Ba<sub>2</sub>YO<sub>4</sub> in I4/mmm / DFT-r2SCAN / modulus of rigidity (G): 41.5 GPa / E-modulus: 108 GPa / Poisson's ratio: 0.30 / volumetric mass density: 5.52 g cm⁻³ / incompressibility K: 89.4 GPa / universal anisotropy index A^U: 0.11
FeRh<sub>2</sub>Al<sub>8</sub> in Immm / DFT-r2SCAN / modulus of rigidity (G): 80.5 GPa / E-modulus: 202 GPa / Poisson's ratio: 0.25 / volumetric mass density: 4.95 g cm⁻³ / incompressibility K: 134 GPa / universal anisotropy index A^U: 0.43
SrAl<sub>2</sub>As<sub>2</sub>O<sub>7</sub> in R-3c / DFT-r2SCAN / modulus of rigidity (G): 29 GPa / E-modulus: 78 GPa
Pd<sub>5</sub>PtSnSi<sub>2</sub> in Pm / DFT-r2SCAN / modulus of rigidity (G): 50 GPa / E-modulus: 138 GPa
MgGa<sub>3</sub> in I4/mmm / DFT-r2SCAN / modulus of rigidity (G): 16.6 GPa / E-modulus: 45.5 GPa / Poisson's ratio: 0.37 / volumetric mass density: 5.43 g cm⁻³ / incompressibility K: 57.7 GPa / universal anisotropy index A^U: 0.14
InGaRhS<sub>4</sub> in Imma / DFT-r2SCAN / modulus of rigidity (G): 32.7 GPa / E-modulus: 86.1 GPa / Poisson's ratio: 0.32 / volumetric mass density: 4.99 g cm⁻³ / incompressibility K: 78.7 GPa / universal anisotropy index A^U: 0.36
SnNb6S8 in P-3 / DFT-r2SCAN / modulus of rigidity (G): 63.5 GPa / E-modulus: 158 GPa / Poisson's ratio: 0.25 / volumetric mass density: 5.69 g cm⁻³ / incompressibility K: 102 GPa / universal anisotropy index A^U: 0.22
Ca4NH5 in R-3m / r2SCAN+rVV10 / modulus of rigidity (G): 36 GPa / E-modulus: 88 GPa